Task: estimate the DFT-r2SCAN result for Ba3AlSn2O9 in P-3m1.
Answer: Fermi-level DOS including spin-orbit effects 0.41 per eV per atom